Values from experiment

Be | measured | Sommerfeld coefficient 0.171 mJ/(mol K²)
Mn | measured | Sommerfeld coefficient 14 mJ/(mol K²)
ZrZn2 (polycrystal, sputtered then annealed at 850 C, may contain some second phase) | measured | Sommerfeld coefficient 39.9 mJ/(mol K²)
NaCo2O4 (approximate value) | measured | Sommerfeld coefficient 49.98 mJ/(mol K²)
UCd11 (heavy fermion, low-temperature limit) | measured | Sommerfeld coefficient 840 mJ/(mol K²)
CeAl3 (P63/mmc, SnNi3 type, C_M/T extrapolated to 0 K, heavy fermion) | measured | Sommerfeld coefficient 1400 mJ/(mol K²)
Ta0.40W0.60 (Im-3m, A2 (bcc)) | measured | Sommerfeld coefficient 1.63 mJ/(mol K²)
V3Si | measured | Sommerfeld coefficient 62 mJ/(mol K²)
C8K | measured | Sommerfeld coefficient 6.273 mJ/(mol K²)
Ce0.5Y0.5Pd2Si2 (heavy fermion) | measured | Sommerfeld coefficient 437.5 mJ/(mol K²)
TiN (Fm-3m, B1) | measured | Sommerfeld coefficient 2.5 mJ/(mol K²)
UBe13 (normal state, low temperature) | measured | Sommerfeld coefficient 1100 mJ/(mol K²)
Ce0.25Y0.75Pd2Si2 (heavy fermion) | measured | Sommerfeld coefficient 145 mJ/(mol K²)
Mg (P63/mmc, hcp) | measured | Sommerfeld coefficient 1.3 mJ/(mol K²)
V (cubic) | measured | Sommerfeld coefficient 9.2 mJ/(mol K²)
USn3 (Pm-3m, Cu3Au type) | measured | Sommerfeld coefficient 164 mJ/(mol K²)
Tl (hcp) | measured | Sommerfeld coefficient 1.47 mJ/(mol K²)
CeAl3 (approximate, heavy fermion, low temperature) | measured | Sommerfeld coefficient 1600 mJ/(mol K²)
NbC0.98 | measured | Sommerfeld coefficient 2.83 mJ/(mol K²)
Rh | measured | Sommerfeld coefficient 4.65 mJ/(mol K²)
CeSn3 | measured | Sommerfeld coefficient 64.8 mJ/(mol K²)
CeCu4Al (below 1 K) | measured | Sommerfeld coefficient 1999.8 mJ/(mol K²)
YbBiPt (heavy-fermion) | measured | Sommerfeld coefficient 8100 mJ/(mol K²)
UAl2 (spin-fluctuation enhanced; fit with T^2 ln T term, 2 to 6.3 K) | measured | Sommerfeld coefficient 142.11 mJ/(mol K²)